With DFT (PBEsol), we obtain for SbAs3S4Te2 (Cm) a formation energy of 0.0 eV/atom.
Calculations on GaHfF5 (C2/c) with r2SCAN meta-GGA yield a formation energy of -3.3 eV/atom.